When Cd4MgSe5 [#166] is calculated with SevenNet-l3i5 (machine-learned potential), the cell volume V (hexagonal axes) is 696.6 Å³ and the number of formula units Z is 3.

When MnCo [#51] is calculated with PET-OMAD-S (machine-learned potential), the cell volume V (Z = 2) is 39.91 Å³.

We ran HSE06 on Nb2Al [I4/mmm] and found that its cell volume V (6 atoms) is 104.0 Å³.

When Nb3Rh7 [#12] is calculated with PBEsol, the cell volume V (Z = 2) is 290.6 Å³ and the volume per atom is 14.53 Å³.

When BaMn2(PO4)2 [#142] is calculated with r2SCAN+U, the cell volume V (104 atoms) is 1273 Å³.

We ran SevenNet-l3i5 (machine-learned potential) on Sc2CrReCSi2 [P1] and found that its cell volume V (Z = 1) is 104.8 Å³ and its volume per atom is 14.97 Å³.

We ran LDA on GaAlNAs [#156] and found that its cell volume V (4 atoms) is 64.94 Å³.

We ran PBEsol on Mg2Au3Ag4 [#12] and found that its cell volume V is 303.6 Å³ and its number of formula units Z is 2.

When Ni4H [#221] is calculated with r2SCAN, the cell volume V is 44.30 Å³ and the number of formula units Z is 1.

When Sn2Ge3Si3 [#8] is calculated with GFN1-xTB (tight binding), the cell volume V (16 atoms) is 401.7 Å³.

When Cd2SnGeAs4 [#5] is calculated with PET-MAD-S 1.6 (machine-learned potential), the cell volume V (16 atoms) is 428.7 Å³.

We ran r2SCAN+D3(BJ) on PtS2 (platinum disulfide) [#12] and found that its cell volume V is 229.2 Å³, its number of atoms in the cell is 12 and its volume per atom is 19.10 Å³.